- AgCeFr2Br6 (Fm-3m, #225): r2SCAN+U magnitude of the Ce spin magnetic moment with spin-orbit coupling 1.00 μB, net spin magnetic moment including spin–orbit interaction 0.99 μB per formula unit